Computed values

formula & space group & system & theory & Sommerfeld coefficient γ [mJ/(mol K²)] \\
\hline
Mo4InC2As & P-6m2 & on the lattice of V4InC2As & PBEsol+DMFT & 11.584 \\
Hf5RhIr4 & P4/mmm & on the lattice of Hf5RhCo4 & PBEsol+DMFT & 21.46 \\
HfFe4Al8 & I4/mmm & at 2.5 GPa & PBEsol+DMFT & 138.3 \\
CoRh6Ni & I4/mmm & - & PBEsol+DMFT & 59.312 \\